formula	space group	method	result
Zn4InGaMg2 intermetallic	P-1, #2	HSE06 hybrid DFT	cell volume 147.7 Å³; number of formula units Z 1
CaN6	P21/m	r2SCAN meta-GGA	cell volume (Z = 2) 181.2 Å³
tantalum oxide Ta2O5	C2, #5	HSE06 hybrid DFT	cell volume (Z = 6) 577.9 Å³
Na2ZnSnS4	I-42m	vdW-DF-cx	cell volume (16 atoms) 397.0 Å³
GaSCl	P2_1/m, #11	r²SCAN+D3(BJ)	cell volume (Z = 2) 144.6 Å³
MgGeV2O8	Amm2, #38	DFT-LDA	cell volume 260.1 Å³; number of atoms in the cell 24
C21H15FO	C2	r²SCAN+rVV10	cell volume 1465 Å³; number of atoms in the cell 152
magnesium cadmium oxide MgCd3O4	Pm, #6	r2SCAN meta-GGA	cell volume 121.6 Å³; number of atoms in the cell 8; volume per atom 15.20 Å³